DFT results

Zr<sub>4</sub>NiCu (space group P4/mmm); EAM (force field); single-crystal elastic constant C44 68.87 GPa; Poisson's ratio (Voigt–Reuss–Hill average) 0.337; longitudinal acoustic velocity (polycrystalline average) 4.725 km/s; transverse acoustic velocity v<sub>T</sub> in polycrystalline form 2.342 km/s; Θ<sub>D</sub> (elastic) 297.2 K
TiAuGa (space group F-43m); r2SCAN; energy above the convex hull 17 meV/atom; cohesive energy of the solid 4.12 eV per atom; mass per unit volume 9.44 g/cm^3; formation energy per atom including spin-orbit coupling -0.518 eV per atom
CuMgInTe<sub>3</sub> (space group Cm), hole carriers; HSE06 + spin-orbit coupling; Seebeck coefficient at 600 K and a carrier concentration of 1e+18 cm⁻³ 558 μV/K; Seebeck coefficient at 600 K and a carrier concentration of 1e+19 cm⁻³ 364 μV/K; Seebeck coefficient at 600 K and a carrier concentration of 1e+20 cm⁻³ 194 μV/K; Seebeck coefficient at 600 K and a carrier concentration of 1e+21 cm⁻³ 66 μV/K
MoN2 (space group P-6m2); HSE06 + spin-orbit coupling; electrical conductivity per relaxation time σ/τ of the undoped material at 600 K 5.2e-05 ×10¹⁸ per Ω m s; electrical conductivity per relaxation time σ/τ of the undoped material at 900 K 0.0045 ×10¹⁸ per Ω m s
PuPdPt<sub>2</sub> (space group P4/mmm); r2SCAN; platinum 5d occupation number per atom 8.9; mean energy of the filled platinum 5d states measured from the Fermi level -3.33 eV
Cd3SSe2 (space group P63mc), (10-10) surface, 11.0 Å film; HSEsol; calculated minimum direct band gap 1.964 eV
a-Sb<sub>29</sub>Te<sub>71</sub>; r²SCAN with HSE06's shift (remark: a learned potential made the glass); refractive index n at λ = 1550 nm 5.004
WTe<sub>2</sub> (tungsten ditelluride) (space group Pmn2<sub>1</sub>); r²SCAN + spin-orbit coupling (remark: The undoped crystal's own electrons and holes change the coefficient by 10 μV/K or more up to 10²⁰ per cm³ at 300 K, up to 10²¹ at 600 K and up to 10²¹ at 900 K, and the second set's often at heavier doping and lower temperature too. Those values, of which some even have their sign reversed, hang on the overlap, and on giving electrons and holes the same relaxation time. r2SCAN can close a real gap. HSE06 gives these bands no gap); intrinsic a-axis conductivity normalised by the relaxation time τ at room temperature 13 ×10¹⁸ per Ω m s; intrinsic a-axis conductivity normalised by the relaxation time τ at 600 K 21 ×10¹⁸ per Ω m s; intrinsic a-axis conductivity normalised by the relaxation time τ at 900 K 32 ×10¹⁸ per Ω m s; intrinsic σ/τ along b at room temperature 8.5 ×10¹⁸ per Ω m s; intrinsic σ/τ along b at 600 K 15 ×10¹⁸ per Ω m s; intrinsic σ/τ along b at 900 K 22 ×10¹⁸ per Ω m s
V<sub>2</sub>O<sub>5</sub> (vanadium pentoxide) (space group Pnma); HSE06; calculated band-gap energy 4.1 eV [measured: V2O5 (Pmmn): band gap = 2.2 eV (indirect)]
K<sub>2</sub>CeYSe<sub>4</sub> (space group P2/m); r²SCAN+rVV10; depth of the opposite-spin VBM below the overall VBM 1.51 eV; onset of opposite-spin states above the bottom of the conduction band 0.08 eV
La<sub>2</sub>RuAu<sub>3</sub>Al<sub>4</sub> (space group P-4m2); r2SCAN; imaginary part of the interband dielectric function at 3 eV 8.7; imaginary part of the interband dielectric function at 5 eV 6.9
GeTe<sub>2</sub> (germanium ditelluride) (space group I-42d), n-type conduction; r²SCAN + spin-orbit coupling (remark: The undoped crystal's own electrons and holes change the coefficient by 10 μV/K or more up to 10¹⁹ per cm³ at 600 K and up to 10¹⁹ at 900 K, and the second set's often at heavier doping and lower temperature too. Those values hang on the gap, and on giving electrons and holes the same relaxation time. r2SCAN usually makes a gap too narrow. HSE06 gives these bands a gap of 0.61 eV); peak thermoelectric power factor per relaxation time at room temperature 5.0 ×10¹⁰ W/(m K² s); peak thermoelectric power factor per relaxation time at 600 K 14 ×10¹⁰ W/(m K² s); peak thermoelectric power factor per relaxation time at 900 K 24 ×10¹⁰ W/(m K² s)